Crystal; Space group; Functional; Result
Zr3Ni2AuAl3; P-62m; r²SCAN; "size of the Ni NMR quadrupolar coupling CQ 4.38 MHz; highest NQR transition frequency for Ni 2.19 MHz; electric field gradient Vzz at Al -0.88 ×10²¹ V/m²; ηQ(Al) 0.54; size of the Al NMR quadrupolar coupling CQ 3.11 MHz; highest NQR transition frequency for Al 0.887 MHz"
CaTcIrSi2; I-4m2; r²SCAN; "size of the Tc NMR quadrupolar coupling CQ 31.6 MHz; highest NQR transition frequency for Tc 5.27 MHz; electric field gradient Vzz at Si -2.55 ×10²¹ V/m²; ηQ(Si) 0.93"